Ta2ThO7 in C2/m was studied in r2SCAN, where its phonon entropy at 50 K equals 17 J/(mol K), its phonon entropy at 100 K equals 56 J/(mol K), its phonon entropy at 200 K equals 136 J/(mol K), its phonon entropy at 298 K equals 204 J/(mol K), its phonon entropy at 600 K equals 352 J/(mol K) and its phonon entropy at 1000 K equals 473 J/(mol K). Within r²SCAN+U, CoMgF4 in I41md is found to have a phonon entropy at 50 K of 5.4 J/(mol K), a phonon entropy at 100 K of 27.6 J/(mol K), a phonon entropy at 200 K of 81.0 J/(mol K), a phonon entropy at 298 K of 126.6 J/(mol K), a phonon entropy at 600 K of 221.4 J/(mol K) and a phonon entropy at 1000 K of 295.2 J/(mol K). Ga2TeSe4 in I4/m was studied in r²SCAN+rVV10, where its phonon entropy at 50 K equals 37.8 J/(mol K), its phonon entropy at 100 K equals 102.2 J/(mol K), its phonon entropy at 200 K equals 200.2 J/(mol K), its phonon entropy at 298 K equals 264.6 J/(mol K), its phonon entropy at 600 K equals 383.6 J/(mol K) and its phonon entropy at 1000 K equals 471.8 J/(mol K). MnH2CPO6 in C2/m was studied in r²SCAN+U, where its phonon entropy at 50 K equals 13 J/(mol K), its phonon entropy at 100 K equals 46 J/(mol K), its phonon entropy at 200 K equals 111 J/(mol K), its phonon entropy at 298 K equals 165 J/(mol K), its phonon entropy at 600 K equals 294 J/(mol K) and its phonon entropy at 1000 K equals 410 J/(mol K).